CdSiN2 (R-3m), on the lattice of CdCN2 | optPBE-vdW | theoretical energy band gap: 0.00 eV
TiLiO2 (P-1, No. 2) | r2SCAN+U | C45: 9.3 GPa | C46: -3.8 GPa | C56: -22.7 GPa
TaYB4 (P6/mmm, No. 191) | r²SCAN | density of states at the Fermi level: 0.15 per eV per atom
SrPt2O6 (P-31m), at 600 K | r²SCAN | median speed of the phonons responsible for heat conduction along the easiest heat-flow direction: 1.9 km s⁻¹ | median phonon lifetime (heat-carrying modes, κ_max direction): 4.6 ps
C2H8IN (C2/m, No. 12) | optB88-vdW | electron band mass: 0.86 m0
CuSb3P6O24 (R3, No. 146) | r²SCAN | vibrational Helmholtz free energy at 50 K: 95 meV per atom | vibrational Helmholtz free energy at 100 K: 94 meV per atom | vibrational Helmholtz free energy at 200 K: 87 meV per atom | vibrational Helmholtz free energy at 298 K: 74 meV per atom | vibrational Helmholtz free energy at 600 K: 4 meV per atom | vibrational Helmholtz free energy at 1000 K: -140 meV per atom
NbVW4Mo2 (P-4m2) | r²SCAN | imaginary part of the dielectric constant due to interband transitions at 3 eV: 21 | imaginary part of the dielectric constant due to interband transitions at 5 eV: 24
CaFe2O4-type Dy2BaO4 | r²SCAN (remark: 4f levels left out) | energy above the convex hull: 0.0 meV per atom | density ρ: 8.04 g/cm^3
Mn3BeO4 (P-43m, No. 215) | r2SCAN+U | maximum local magnetic moment: 3.98 μB | volume magnetization μ0M: 0.00 T | energy change from FM to the most stable non-FM ordering: -199 meV per magnetic atom
Cr2P5O16 (P2/c, No. 13), (001) surface plane, O-terminated, with O and P beneath, from the bulk band edges | r²SCAN | VBM depth below vacuum: 8.30 eV
MoTl2KCl6 (R-3m, No. 166) | r2SCAN+U+rVV10 | average net Bader charge per K atom: 0.87 e | average net Bader charge per Tl atom: 0.77 e | average net Bader charge per Mo atom: 1.74 e | average net Bader charge per Cl atom: -0.69 e
SnIrMg (P4/nmm, No. 129) | r²SCAN | unscreened intraband plasma energy: 4.58 eV | unscreened plasma energy (minimum over polarisation directions): 4.07 eV | energy of the lowest plasmon mode: 17.61 eV | percentage of solar radiation absorbed by an opaque slab: 51 % | fraction of daylight transmitted by a 10-nm-thick film: 29 % | hyperbolic window width: 0.00 eV
AuGe2 (Pbca, No. 61) | r2SCAN, with independent particles | Im(ñ) of the film at 365 nm: 3.84 | n_film(365 nm): 1.92
CoTaSc2 (Imm2, No. 44), biaxial ε∥ = +2%, (010) plane | r²SCAN | D(E) averaged from about 0.2 eV below to about 0.2 eV above EF: 0.718 states/eV per atom | avg. Fermi velocity vF: 3.084 10⁵ m/s | ΔE vs. the undeformed cell: 10.20 meV per atom | ⟨σ∥⟩ (tension positive): 4.358 GPa
NbCo2Zn (P4/mmm) | r²SCAN | density of states at the Fermi level: 0.49 per eV per atom
cubic YSe(100) on a monoclinic SrBiO3(10-1) substrate | r2SCAN+rVV10 (remark: this method failed a lab check: work of separation) | separation work: 3.34 J/m2
AsF3 (Pna2_1, No. 33) | r2SCAN+rVV10 | effective mass of electrons along the crystallographic c axis: 1.0 m0 | electron effective mass along b: 2.0 m0 | me* along a: 3.9 m0
Ir5Zr3 (Cmmm, No. 65) | r²SCAN | modulus of rigidity (G): 97.9 GPa | Young's modulus of elasticity: 258 GPa | lateral contraction ratio ν: 0.32 | density ρ: 15.4 g/cm^3 | inverse volume compressibility: 236 GPa | universal anisotropic index: 0.40
CrCuRbF6 (C2, No. 5) | HSE | highest Cr on-site moment magnitude within atom-centered spheres: 2.40 μB | highest Cu on-site moment magnitude within atom-centered spheres: 0.83 μB
monolayer α-In2Se3 (tetrahedral In down) on Cr(110) | r2SCAN+rVV10 with HSE06 band edges (remark: the sheet didn't stay whole; this method failed a lab check: a barrier's change between two contacts, against spectra) | electron barrier height: 0.651 eV | hole barrier height: 0.886 eV
MgCa5Ge2O2 (Imm2, No. 44) | HISS | theoretical energy band gap: 0.34 eV
Y2C on a 3C-SiC(001) substrate | r²SCAN | interfacial energy γ: 0.74 J/m2
NbRhO4 (P2/c, No. 13), (001) surface plane, 12.8-Å-thick slab | HSE | CBM depth below vacuum: 5.01 eV
Cr2Mo2V3 (C2/m, No. 12) | r²SCAN | mean atoms-in-molecules (AIM) basin volume for V: 11.9 Å³ | mean atoms-in-molecules (AIM) basin volume for Mo: 16.6 Å³ | mean atoms-in-molecules (AIM) basin volume for Cr: 13.7 Å³